Computed values

1. HfMn2Si2 (I4/mmm): r2SCAN ⟨V_Bader⟩(Hf) 13.9 Å3, ⟨V_Bader⟩(Mn) 12.0 Å3, ⟨V_Bader⟩(Si) 16.6 Å3
2. Pb2CdNpO6 (P21/c): r2SCAN+U ⟨q_Bader⟩(Pb) 1.41 e, ⟨q_Bader⟩(Cd) 1.35 e, ⟨q_Bader⟩(Np) 2.77 e, ⟨q_Bader⟩(O) -1.16 e
3. Hf10Ga6C (P-31m): r2SCAN volume per atom 18.4 Å^3/atom
4. BeCdZnS3 (Cm): DD-r2SCANH calculated energy band gap 3.87 eV
5. Hf7Ga2O6 (C2/m): TM density of electronic states g(E) within roughly 0.4 eV on either side of the Fermi level 0.280 states/eV per atom
6. Sc2CSe (P63/mmc): r2SCAN interband part of Im ε(ω) at a photon energy of 0.5 eV 0.01, interband part of Im ε(ω) at a photon energy of 0.75 eV 0.09, interband part of Im ε(ω) at a photon energy of 1 eV 3.5, interband part of Im ε(ω) at a photon energy of 1.25 eV 5.9, interband part of Im ε(ω) at a photon energy of 1.5 eV 6.3, interband part of Im ε(ω) at a photon energy of 2 eV 11
7. SrLa2Se4 (I-42d), at 300 K: r2SCAN+rVV10 frequency below which phonons contribute 50% of κL 49 cm-1, frequency below which phonons contribute 90% of κL 132 cm-1
8. TiNi2 (Immm): PBEsol calculated energy band gap 0.00 eV
9. RbPuO(AsO4) (C2/c): r2SCAN effective mass of electrons along the crystallographic c axis 1.4 m0
10. TiC (100) (Fm-3m) on top of CdS (10-10) (P63mc): r2SCAN+rVV10 (remark: this method failed a lab check: work of separation) W_sep 0.72 J m-2
11. calcium difluoride (CaF2) (Fm-3m), defect pair of a Na-on-Ca substitution and an O-on-F substitution: HSE06 (remark: the host may rearrange around O_F(+2)) binding energy (positive if bound) for Fermi level at the host's own trapped hole's level 1.13 eV
12. GaBP2 (P-4m2): PBEsol+D3 calculated smallest valence-to-conduction band gap at the same k-point 0.710 eV